r2SCAN predicts that BiO2 (space group C2/c, monoclinic) has a G-modulus of 46 GPa and a Young's modulus of 115 GPa.
PBE predicts that KNi2S3 (space group R-3m, rhombohedral) has a calculated band gap of 0.57 eV.
As measured, CuFe2O4 (phase not stated) has a density of 5.42 g/cm³ (X-ray density). r2SCAN predicts that inverse spinel CuFe2O4 (space group Imma, orthorhombic) has a calculated density of 5.42 g cm⁻³ and a cohesive energy of 4.91 eV per atom.
HSE06@PBE gives a nanosheet of Sb2Te2Se a calculated band gap of 1.17 eV.
r2SCAN predicts that Tl4SiO4 (space group I41/a, tetragonal) has a highest hole effective mass in any crystal direction of 3.68 m_e, a vertical energy spacing from the valence band edge to the next band below of 0.41 eV, a smallest splitting between the lowest and next conduction bands near the conduction band minimum of 0.13 eV, a minimum splitting between the top two valence bands near the VBM of 0.24 eV, an energy separation between the CBM and the opposite-spin conduction band edge of 0.00 eV and a depth of the highest opposite-spin valence state below the valence band maximum of 0.00 eV.
Measurements on KCl (Fm-3m) find a bulk modulus of 18.2 GPa (single crystal, 295 K, from single-crystal elastic constants). PBE predicts that KCl has a bulk modulus K of 16 GPa.
r2SCAN gives CaBiS2I (space group C2/m, monoclinic) an average electron effective mass of 0.46 m_e.
PBE gives BeP2N4 (space group I-42d, tetragonal) a G-modulus of 168.4 GPa and a Young's modulus of 409 GPa.
the Bethe-Salpeter equation (on r²SCAN's bands) predicts that KCN (space group Pmmn, orthorhombic) (gap: G0W0) has a BSE binding energy of the lowest singlet exciton of 3.410 eV, an energy of the first bright exciton relative to the lowest singlet exciton of 0.000 meV, a total oscillator strength of the lowest bright exciton of 0.55 per nm³ and a ΔE_ST of 1369.0 meV.
r2SCAN gives CsBi3O5 (space group R3m, rhombohedral) a calculated density of 4.82 g cm⁻³, a formation energy with respect to competing phases of 328 meV per atom and a cohesive energy of 3.45 eV per atom.
PBEsol gives TiMoVC2 (space group R3m, rhombohedral) a volume of 10.9 A^3/atom.
r²SCAN+rVV10 gives Mo3TeSe3 (space group R-3, rhombohedral) a calculated density of 7.00 g cm⁻³ and a DOS at E_F of 0.523 per eV per atom.